First-principles data

Ag8Ca3 [Im-3m] by r2SCAN => electron population outside the atomic regions per formula unit 0.34
PdMg5 [Cmmm] by r2SCAN => electron population outside the atomic regions per formula unit 0.20
AlMg11Ca [C2/m] by r2SCAN => electron population outside the atomic regions per formula unit 3.96
InAu2RhBa6 [R3] by r2SCAN => electron population outside the atomic regions per formula unit 0.19